{"formula": "YMgPt4Ga2", "sg": "R-3m", "xc": "DFT-r2SCAN", "principal component of the electric field gradient at the yttrium site [×10²¹ V/m²]": -2.64, "(Vxx − Vyy)/Vzz at the Y site": 0.00, "principal component of the electric field gradient at the magnesium site [×10²¹ V/m²]": -0.10, "(Vxx − Vyy)/Vzz at the Mg site": 0.00, "absolute value of eQV_zz/h at the magnesium nucleus [MHz]": 0.460, "highest NQR transition frequency for Mg [MHz]": 0.138}
{"formula": "Cd2OSe", "sg": "I-42d", "xc": "DFT-r2SCAN", "principal component of the electric field gradient at the cadmium site [×10²¹ V/m²]": -7.09, "(Vxx − Vyy)/Vzz at the Cd site": 0.56, "principal component of the electric field gradient at the oxygen site [×10²¹ V/m²]": 2.12, "(Vxx − Vyy)/Vzz at the O site": 0.00, "absolute value of eQV_zz/h at the oxygen nucleus [MHz]": 1.31, "highest NQR transition frequency for O [MHz]": 0.393}
{"formula": "Pt7InSb2", "sg": "I4/mmm", "xc": "DFT-r2SCAN", "principal component of the electric field gradient at the indium site [×10²¹ V/m²]": -0.45, "(Vxx − Vyy)/Vzz at the In site": 0.00, "absolute value of eQV_zz/h at the indium nucleus [MHz]": 8.39, "highest NQR transition frequency for In [MHz]": 1.40, "principal component of the electric field gradient at the antimony site [×10²¹ V/m²]": -3.85, "(Vxx − Vyy)/Vzz at the Sb site": 0.00}